First-principles data

Task: estimate the r²SCAN+U result for VGaRbF6 (No. 149).
Answer: E_form -3.01 eV per atom

Task: estimate the r2SCAN result for AgCu17Ba3P6 (No. 12).
Answer: E_form -0.38 eV per atom

Task: estimate the r2SCAN result for Mg5GaSn (P4/mmm).
Answer: E_form -0.14 eV per atom

Task: estimate the WC result for AuAgCoY8 (No. 8).
Answer: E_form -0.27 eV per atom

Task: estimate the r²SCAN+rVV10 result for PbGe3Br8 (R-3m).
Answer: E_form -0.65 eV per atom

Task: estimate the r²SCAN+rVV10 result for Ta6LaCs2O3Br15 (No. 163).
Answer: E_form -1.72 eV per atom

Q: What does HSE06 give for Nb3ZrC2N2 (No. 47) (remark: doubtful: it includes the strain energy of another functional's geometry)?
A: The E_form is -1.04 eV per atom.

Task: estimate the r²SCAN+rVV10 result for La4CICl4 (No. 12).
Answer: E_form -1.92 eV per atom

Task: estimate the r²SCAN+SOC result for Sr4SeTe3 (Cmmm) (remark: doubtful: it includes the strain energy of another functional's geometry).
Answer: E_form -2.10 eV per atom

Q: What does HSE06 give for Sc2Y3SiTe5 (No. 12) (remark: doubtful: it includes the strain energy of another functional's geometry)?
A: The E_form is -1.45 eV per atom.

Q: What does SevenNet-0 (machine-learned potential) give for PbFeRuZr (No. 216)?
A: The E_form is -0.07 eV per atom.

Q: What does r²SCAN+U give for FeSn3P6O24 (No. 146)?
A: The E_form is -2.09 eV per atom.